Computed values

Sc3GaC (space group Pm-3m), (100) surface, ending in Sc2C over ScGa; r²SCAN; WF 3.4 eV
BaSi₆N₈ (space group Imm2), H interstitial, at the chemical potential limit most favorable to the defect; r2SCAN with HSE06 band edges (remark: further charges may be stable); midgap formation energy 0.80 eV
CePdSn (space group P6̄2m); r²SCAN (remark: metallic, and in good metals electrons carry most of the heat); Pugh ratio (K/G) 2.10; speed of sound (longitudinal) 4.10 km s⁻¹; vt 2.21 km s⁻¹; Debye velocity 2.47 km s⁻¹; Debye characteristic temperature 257 K; κph,min 0.58 W/m·K
AgCu₂NbSe₄ (space group P4̄2m); r2SCAN+rVV10 and r2SCAN; longitudinal piezoelectric e constant maximised over direction 0.09 C m⁻²; longitudinal d_max 3.4 pC/N; largest shear piezoelectric modulus d 6.2 pC/N; absolute value of the hydrostatic piezoelectric modulus dh 0.0 pC/N; maximum longitudinal piezoelectric voltage coefficient 54.4 mV m/N; max. thickness-mode k² 0.3 %
SnVMoS₆ (space group P3m1), P = 1 GPa; rev-vdW-DF2; volumetric change -2.481 %
wurtzite BeTe, H interstitial; HSE; (-/+) thermodynamic transition level above the valence band edge 0.67 eV; (-/+) thermodynamic transition level below the conduction band edge 2.25 eV
fluorite-type PtSn₂, (111) biaxial strain, ε = +2%; PET-OMAD-S (machine-learned potential); minimum optical phonon frequency ω_min at the Γ point (imaginary modes negative) 117.3 cm⁻¹
LiPu(HF₂)₂F₂ (space group P2₁/c); r2SCAN shifted to the HSE06 gap; E_onset (direct absorption, α = 1/μm) 4.84 eV; computed absorption onset relative to the band gap 1.05 eV; E_onset (direct absorption, α = 10/μm) 6.75 eV; direct absorption coefficient at 589 nm 0.00 per μm; ideal solar cell efficiency for a 0.5 μm thick absorber with direct absorption only 0.0 %
Ag₂PbIrBr₈ (space group P2/m); r2SCAN+rVV10; Ag atomic magnetic moment μ(Ag) 0.04 Bohr magnetons; Ir atomic magnetic moment μ(Ir) 0.08 Bohr magnetons
Cu₂Ga₂Te₃S(111̄) (space group C2), terminated by GaTe over Te, from the bulk band edges; r2SCAN+rVV10; surface ionisation energy 4.9 eV
Pb₂O₃ (space group P2₁/c), C dopant on an O site, atomic position 4e: 0.06, 0.07, 0.36; r2SCAN with HSE06 band edges (remark: further charges may be stable); zero-phonon line (ZPL) for hole capture at q = -1 1.17 eV; relaxation energy for hole capture in charge state -1 0.41 eV; average phonon energy for hole capture in charge state -1 54 meV; classical activation energy for non-radiative capture of a hole by the defect with charge -1 0.35 eV; Eem (radiative h⁺ capture, initial charge -1) 0.76 eV; PL FWHM (300 K, hole capture, initial charge -1) 0.40 eV
LiMgCd₂ZnAlS₆ (space group P1), P dopant on a S site; the study of a defect (r2SCAN+rVV10, against HSE06's band edges, with one trapped carrier's self-interaction removed); formation energy of the defect with the Fermi level at mid-gap, under growth conditions that favour it 0.88 eV
AlB2-type ZrB₂; r²SCAN; density of electronic states at εF 0.092 per eV per atom
BaPd(PO₄)₂ (space group R3̄), at T = 300 K; r²SCAN; median mean free path of heat-carrying phonons 27 nm; thermal-conductivity-weighted median phonon group velocity 2.7 km s⁻¹; median relaxation time of heat-carrying phonons 8.2 ps
In₆ReO₁₂ (space group R3̄); r²SCAN; ρ_calc 7.57 g cm⁻³
NaTl (space group Fd3̄m); r²SCAN; bulk modulus B0 24 GPa